Calculations on the (1$\bar{1}$3) face of La$_{4}$Cu$_{6}$MnS$_{10}$ (P$\bar{1}$, #2) (2 S termination above La) with r2SCAN meta-GGA yield an E$_{CBM}$ − E$_{SS}$ (lowest unoccupied surface state) of 0.34 eV and a direction-averaged surface stress (tensile positive) of 0.2 N/m.
Calculations on LaCu$_{3}$Co$_{4}$O$_{12}$ (Im$\bar{3}$, #204) with r2SCAN+U yield a 5d orbital population per La atom (occupied states) of 1.2, a normalized first moment of the occupied La 5d projected density of states about the VBM of -3.48 eV, a 4f orbital population per La atom (occupied states) of 0.2, a normalized first moment of the occupied La 4f projected density of states about the VBM of -2.16 eV, a 3d orbital population per Cu atom (occupied states) of 9.1 and a normalized first moment of the occupied Cu 3d projected density of states about the VBM of -3.97 eV.
With r2SCAN+rVV10 with HSE06 band edges, we obtain for CsN$_{3}$(112) (I4/mcm) on a Li$_{3}$TaO$_{4}$(001) (C2/c) substrate a valence-band offset (CsN$_{3}$ minus Li$_{3}$TaO$_{4}$) of 0.61 eV and a conduction-band offset (CsN$_{3}$ minus Li$_{3}$TaO$_{4}$) of -0.15 eV.
With PET-OMat-S (machine-learned potential), we obtain for Rb$_{2}$KTlCl$_{4}$ (P2/m, #10) an atomic volume of 35.6 Å^3/atom.